Computed values

SrCa₂LaCo (space group P4/mmm, #123) was studied in r2SCAN meta-GGA, where its logarithmic volume derivative of the magnetic moment equals 2.15 and its bulk modulus of elasticity equals 22.8 GPa.

Within PBEsol+U, V2MoO6 (space group P-31m) is found to have a magnetic moment per atom of 0.4 μ_B/atom.